Computed values

rhombohedral Li3Fe3NbO8 (R-3m, rhombohedral)
functional: PET-OMat-S (machine-learned potential)
unit cell volume (hexagonal axes, Z = 3): 479.4 Å³

orthorhombic CaBrCl (Cmmm, orthorhombic)
functional: GGA-PBEsol
unit cell volume: 361.9 Å³
number of formula units Z: 4

trigonal LaHfBiO6 (P312, trigonal)
functional: SevenNet-l3i5 (machine-learned potential)
unit cell volume (9 atoms): 139.5 Å³

orthorhombic Eu3Fe2Sn3 (Cmcm, orthorhombic)
functional: PBE+U
unit cell volume: 858.2 Å³
number of atoms in the cell: 32
volume per atom: 26.82 Å³

tetragonal ZrTiO4 (I-4m2, tetragonal)
functional: MACE-MPA-0 (machine-learned potential)
unit cell volume (12 atoms): 161.0 Å³
volume per atom: 13.41 Å³

monoclinic SnSSe (Cc, monoclinic)
functional: r²SCAN
unit cell volume (Z = 4): 368.6 Å³

tetragonal Ag2CuNTe4 (I-4, tetragonal)
functional: MACE-MPA-0 (machine-learned potential)
unit cell volume (Z = 2): 422.6 Å³

hexagonal HfRu3AlN3 (P-6m2, hexagonal)
functional: rVV10
unit cell volume: 196.4 Å³
number of formula units Z: 2

triclinic Cu2Ti3V(PO4)6 (P1, triclinic)
functional: r2SCAN+U
unit cell volume: 445.0 Å³
number of formula units Z: 1

tetragonal Pt5GaAs (P4/mmm, tetragonal)
functional: r²SCAN
unit cell volume: 110.2 Å³
number of atoms in the cell: 7

CsBaN3O6 (R3)
functional: r2SCAN0+SOC
unit cell volume (hexagonal axes, Z = 3): 622.2 Å³
volume per atom: 18.86 Å³

monoclinic CsAgBiCl6 (C2, monoclinic)
functional: r2SCAN+rVV10
unit cell volume (18 atoms): 624.5 Å³

MgIn2SiN4 (I-42m)
functional: GGA-PBEsol
unit cell volume: 206.6 Å³
number of atoms in the cell: 16

triclinic Zr3Au3Zn3Al2Ga (P-1, triclinic)
functional: HSE06
unit cell volume: 418.0 Å³
number of formula units Z: 2

tetragonal Ca2UF8 (I4/mmm, tetragonal)
functional: r2SCAN+U
unit cell volume (22 atoms): 332.2 Å³

hexagonal NdCuSn (P63mc, hexagonal)
functional: r²SCAN
unit cell volume (6 atoms): 139.4 Å³

HgSiPH (P3m1)
functional: rev-vdW-DF2
unit cell volume (4 atoms): 85.35 Å³
volume per atom: 21.34 Å³

orthorhombic Ta3MoW4B4 (Amm2, orthorhombic)
functional: r²SCAN
unit cell volume (24 atoms): 305.8 Å³
volume per atom: 12.74 Å³

WP2 (Cmc21)
functional: BLYP
unit cell volume: 190.6 Å³
number of atoms in the cell: 12
volume per atom: 15.88 Å³

CaNb2O4 (Pbcm)
functional: HSE06
unit cell volume: 349.2 Å³
number of formula units Z: 4

D019 WIr3
functional: GGA-PBE
unit cell volume: 117.8 Å³
number of formula units Z: 2

triclinic SiO2 (P1, triclinic)
functional: GGA-PBEsol
unit cell volume (Z = 4): 207.1 Å³

delta-TaN
functional: LDA
unit cell volume (Z = 4): 82.80 Å³
volume per atom: 10.35 Å³

M-type LuTaO4 (C2/c, monoclinic)
functional: HSE06
unit cell volume: 285.4 Å³
number of atoms in the cell: 24
volume per atom: 11.89 Å³

hcp Zn (P63/mmc, hexagonal)
functional: LAK
unit cell volume (2 atoms): 30.33 Å³

tetragonal MgScAu2 (P4/mmm, tetragonal)
functional: LDA
unit cell volume: 70.53 Å³
number of atoms in the cell: 4

orthorhombic C3H5Br5NNb (Pna21, orthorhombic)
functional: r2SCAN+D3(BJ)
unit cell volume: 1169 Å³
number of atoms in the cell: 60
volume per atom: 19.49 Å³

monoclinic ZnMnSi2O6 (C2/c, monoclinic)
functional: r2SCAN+U
unit cell volume (Z = 4): 461.6 Å³

La2C3 (I-43d)
functional: r²SCAN
unit cell volume (Z = 8): 688.1 Å³

monoclinic BaSr3Pt4Te4 (C2/m, monoclinic)
functional: r²SCAN
unit cell volume: 653.7 Å³
number of atoms in the cell: 24

triclinic Ca2GaSnN3 (P-1, triclinic)
functional: r²SCAN
unit cell volume: 213.2 Å³
number of atoms in the cell: 14
volume per atom: 15.23 Å³

rhombohedral Lu2BiO4I (R-3m, rhombohedral)
functional: GGA-PBE
unit cell volume (hexagonal axes, 24 atoms): 430.1 Å³